{"formula": "SbP3", "sg": "R32, #155", "case": "with the lattice vectors of AsP3", "xc": "r2SCAN+rVV10", "DOS near E_F (about ±0.2 eV) [states/eV per atom]": 0.398, "Fermi velocity averaged over the Fermi surface [10⁵ m/s]": 4.577}
{"formula": "BiSnGa", "sg": "I4mm, #107", "case": "+0.5% isotropic strain within the (100) plane", "xc": "rev-vdW-DF2", "DOS near E_F (about ±0.2 eV) [states/eV per atom]": 0.519, "Fermi velocity averaged over the Fermi surface [10⁵ m/s]": 10.57}
{"formula": "RuCu2", "sg": "Cmcm", "xc": "GGA-PBEsol", "DOS near E_F (about ±0.2 eV) [states/eV per atom]": 1.000, "Hill-averaged shear modulus G_H [GPa]": 62.32, "E_VRH [GPa]": 169.8, "Voigt-Reuss-Hill Poisson ratio ν_VRH": 0.362, "longitudinal wave speed c_L in a polycrystal [km/s]": 5.288, "isotropic aggregate V_S [km/s]": 2.457}
{"formula": "Pd6Si", "sg": "P4/mmm", "case": "at 6 GPa", "xc": "OFR2", "DOS near E_F (about ±0.2 eV) [states/eV per atom]": 0.564}
{"formula": "Ti3Rh", "sg": "Pm-3n", "xc": "r²SCAN", "DOS near E_F (about ±0.2 eV) [states/eV per atom]": 1.383}
{"formula": "rock-salt NbC", "case": "+2% isotropic strain within the (110) plane", "xc": "HSE", "DOS near E_F (about ±0.2 eV) [states/eV per atom]": 0.304, "Fermi velocity averaged over the Fermi surface [10⁵ m/s]": 9.704, "average in-plane stress (tensile positive) [GPa]": 12.42}
{"formula": "(100) PtCoW2 surface", "sg": "I4/mmm, #139", "case": "5.6 Å slab", "xc": "EV93", "remark": "doubtful", "DOS near E_F (about ±0.2 eV) [states/eV per atom]": 1.111}
{"formula": "(11-20) CuNi5 surface", "sg": "P-6m2, #187", "case": "6.1 Å slab", "xc": "GGA-PBEsol", "DOS near E_F (about ±0.2 eV) [states/eV per atom]": 1.625, "spin polarization near E_F [%]": -74.48, "highest spin magnetic moment among all atomic sites [μ_B]": 0.768}
{"formula": "RhIrNi2Al4", "sg": "Pmm2", "xc": "HSEsol", "DOS near E_F (about ±0.2 eV) [states/eV per atom]": 0.289}
{"formula": "TaWGeSi3", "sg": "Amm2, #38", "xc": "HSEsol", "DOS near E_F (about ±0.2 eV) [states/eV per atom]": 0.195}
{"formula": "(100) VTiGe surface", "sg": "P4/nmm, #129", "case": "10.6 Å slab", "xc": "GGA-PBEsol", "DOS near E_F (about ±0.2 eV) [states/eV per atom]": 0.909}
{"formula": "PbSnW6", "sg": "Pm-3, #200", "xc": "v2-sregTM", "DOS near E_F (about ±0.2 eV) [states/eV per atom]": 0.538}
{"formula": "V3Te2Se4", "sg": "Cm", "case": "-1% uniaxial strain along [010]", "xc": "rev-vdW-DF2", "DOS near E_F (about ±0.2 eV) [states/eV per atom]": 0.547, "elastic strain energy [meV/atom]": 0.573, "stress along the uniaxial loading direction (positive for tension) [GPa]": -0.912}
{"formula": "LaCoGa6", "sg": "P4/mmm", "xc": "HSE", "DOS near E_F (about ±0.2 eV) [states/eV per atom]": 0.299}
{"formula": "Mg2ZnTe3", "sg": "P-3m1", "xc": "DFT-LDA", "DOS near E_F (about ±0.2 eV) [states/eV per atom]": 0.268}
{"formula": "B11 CuTi", "case": "shear strain of +1.5% between the [110] and [001] directions", "xc": "HSE12s", "DOS near E_F (about ±0.2 eV) [states/eV per atom]": 0.467, "Fermi velocity averaged over the Fermi surface [10⁵ m/s]": 4.397, "elastic strain energy [meV/atom]": 0.843, "σ_shear [GPa]": 1.185}